Calculations on LaFe4Al8 (P1) with r2SCAN yield a maximum magnetic moment on an individual atom of 2.93 μ_B.
With r²SCAN+U, we obtain for PdCr2O6 (Pnnm) a maximum magnetic moment on an individual atom of 1.75 μ_B, a saturation magnetization of 0.00 T and an energy change from FM to the most stable non-FM ordering of -3 meV per magnetic atom.
With r2SCAN, we obtain for ScTaGe (P4/nmm) a maximum magnetic moment on an individual atom of 0.25 μ_B, a saturation magnetization of 0.12 T, a magnitude of the spin polarisation of the Fermi-level density of states of 24 % and an energy change from FM to the most stable non-FM ordering of 7 meV per magnetic atom.
With r2SCAN, we obtain for CoRhGe2 (C2/m) (remark: the magnetic order is undecided) a maximum magnetic moment on an individual atom of 0.52 μ_B, a saturation magnetization of 0.00 T, a magnitude of the spin polarisation of the Fermi-level density of states of 0.00 % and an energy change from FM to the most stable non-FM ordering of -3 meV per magnetic atom.
Calculations on CuWNO6 (P21/c) with r²SCAN+rVV10 yield a maximum magnetic moment on an individual atom of 0.68 μ_B, a saturation magnetization of 0.03 T and an energy change from FM to the most stable non-FM ordering of -2 meV per magnetic atom.
With r2SCAN, we obtain for ZrFe5Ge (Cmcm) a maximum magnetic moment on an individual atom of 2.91 μ_B, a saturation magnetization of 1.09 T, a magnitude of the spin polarisation of the Fermi-level density of states of 18 % and an energy change from FM to the most stable non-FM ordering of -12 meV per magnetic atom.
With r²SCAN+U, we obtain for CaMn2Fe14O24 (Cm) a maximum magnetic moment on an individual atom of 3.97 μ_B, a saturation magnetization of 1.00 T and an energy change from FM to the most stable non-FM ordering of -150 meV per magnetic atom.
Calculations on SnV2O5 (Cmcm) with r²SCAN+U+rVV10 yield a maximum magnetic moment on an individual atom of 1.47 μ_B, a saturation magnetization of 0.00 T and an energy change from FM to the most stable non-FM ordering of -11 meV per magnetic atom.